First-principles data

According to r2SCAN meta-GGA, cubic Zn4B6O12Te [I-43m] (remark: without LO-TO splitting) has a maximum zone-center phonon frequency (no LO-TO splitting) of 1068 cm^-1. According to r²SCAN+U, monoclinic Ni2GeF8 [C2/m] (remark: without LO-TO splitting) has a maximum zone-center phonon frequency (no LO-TO splitting) of 656 cm^-1.